DFT results

At the r2SCAN level, the (1 0 4) surface plane of Ga₃Co₄Fe (P4/mmm) shows a work function of 4.7 eV. According to r2SCAN, the (2 2 1) surface plane of Os₃PaB (Pm-3m) has a work function of 4.4 eV. According to r2SCAN, the (0 1 0) surface plane of CuPtLa₂ (Pmc2₁) (LaPt-terminated, with LaPt beneath) has a work function of 2.7 eV. At the r²SCAN+rVV10 level, the (1 0 1) surface plane of IrSr₃Ba (P2₁) (terminated by a half-occupied layer of Sr, with Sr beneath) shows a work function of 2.6 eV. According to r2SCAN, the (110) surface of Ti7O13 (C2/m) has a work function of 4.3 eV. According to r2SCAN, the (3 1 0) surface plane of Bi₄Ba₃O₁₂ (Im-3m) (terminated by 2 O, with Ba₂Bi₂O₂ beneath) has a work function of 4.8 eV. According to r2SCAN, the (1 0 0) surface plane of Ti₂P (Pnnm) has a work function of 4.4 eV. At the r²SCAN+D4 level, the (1 1 0) surface plane of HfY (P4/nmm) shows a work function of 3.2 eV. At the HSE06 level, the (110) surface of LaScGa2 (Fm-3m) (12.5 Å film) shows a work function of 3.5 eV. At the r2SCAN level, the (0 0 1) surface plane of Co₄HfSc₃ (Pmmm) (ScCo-terminated, with Sc beneath) shows a work function of 4.1 eV. At the r2SCAN level, the (01-12) surface plane of TiSc₂N₃ (P-3m1) shows a work function of 2.5 eV. According to r²SCAN+rVV10, the (0 0 1) surface plane of BiMn (P4/nmm) has a work function of 4.4 eV. According to r2SCAN, the (0 1 1) surface plane of C54 TiSi₂ has a work function of 5.0 eV. Experiment gives TiSi2 (Fddd) a work function of 3.95 eV. According to r2SCAN, the (1 1 0) surface plane of Rh₃ErSi₂ (Imma) (terminated by a half-occupied layer of Rh, with Si beneath) has a work function of 4.5 eV. At the r2SCAN level, the (1 1 0) surface plane of L12 AlCu₃ (terminated by 2 Cu, with CuAl beneath) shows a work function of 4.4 eV. According to HISS+SOC, a (010)-cut slab of Al₄AuPtBa₂ (slab thickness of about 8 Å, surface indexed in the ordered cell) (remark: doubtful: this k-mesh is coarse for a metal) has a work function of 3.8 eV. According to r2SCAN, the (1 7 0) surface plane of In₂AuCa (Cmcm) has a work function of 3.5 eV. According to r2SCAN, the (101) surface of TaMo4Si3 (I4/mcm) has a work function of 4.3 eV. At the PBEsol level, a (100)-cut slab of Sn₂AgRh₂ (≈11-Å-thick layer with the outermost Rh substituted by Pd, indices in the ordered crystal's lattice basis) shows a work function of 4.8 eV. According to r2SCAN, the (0 0 1) surface plane of BiEu₂S₄ (Pnma) (S-terminated, with S and Eu beneath) has a work function of 5.5 eV. At the r2SCAN level, the (0 0 1) surface plane of IrTa (Pmma) shows a work function of 4.7 eV. At the r2SCAN level, the (10-10) surface plane of V₂C (P-3m1) (V-terminated, with C beneath) shows a work function of 3.2 eV. At the PBEsol level, the (1 1 0) surface plane of Cu₉Ag (P4/m) (12.2 Å thick) shows a work function of 4.4 eV. At the r²SCAN+rVV10 level, the (0 1 -1) surface plane of Ti₃Te₅ (P-1) (Ti-terminated, with 5 Te, Ti and 3 Ti beneath) shows a work function of 3.6 eV.